Simulation summary

- BaSr3Cl8 (Pm-3m): r2SCAN+rVV10 volume per atom 29.1 Å^3/atom